[PBEsol] trigonal Sn5Pb7Si4 in P3m1, trigonal: unit-cell volume (Z = 1) = 528.8 Å³
[r2SCAN] tetragonal Fe5GaAl4 in P4/mmm, tetragonal: unit-cell volume = 127.9 Å³, number of formula units Z = 1